First-principles data

When orthorhombic Ru3U2NiMg3SbO20 (Cmm2, No. 35) is calculated with r²SCAN, the cell volume (Z = 2) is 679.8 Å³. When tetragonal In2ScYN4 (P-42m, No. 111) is calculated with PET-OMat-S (machine-learned potential), the cell volume is 130.4 Å³ and the number of formula units Z is 1.